r2SCAN+rVV10 run on Cm2Sb [I4/mmm] finished: local magnetic moment on Sb = -0.11 μ_B
r2SCAN+U run on Co1 K4 O8 P2 [C2/m] finished: local magnetic moment on Co = 2.64 μ_B
r2SCAN run on Zr2PdAl3 [R-3m] finished: local magnetic moment on Zr = 0.54 μ_B, local magnetic moment on Pd = 0.05 μ_B
r2SCAN run on Mo4Cr2Zn3C3 [C2/c] finished: local magnetic moment on Cr = 1.81 μ_B
r2SCAN+U+rVV10 run on Br8 K1 V2 [C2/m] finished: local magnetic moment on V = 1.47 μ_B
r2SCAN run on Ag2 La6 Pd1 [Amm2] finished: local magnetic moment on Ag = 0.04 μ_B
r2SCAN run on FeSi-type manganese silicide finished: local magnetic moment on Mn = 2.19 μ_B, local magnetic moment on Si = -0.13 μ_B [experimental value: ordered moment = 0.4 μB (cubic B20, for Mn, helimagnetic ordered state)]
r2SCAN run on Co2 In1 Zn1 [Pmmm] finished: local magnetic moment on Co = 1.64 μ_B, local magnetic moment on Zn = -0.04 μ_B